First-principles data

Crystal; Space group; Functional; Energy separation between the spin-up and spin-down valence band maxima [eV]; Spin splitting between the conduction band edges [eV]
ZnNiTiO(PO4)2; Pnma; r2SCAN+U; 0.09; 0.01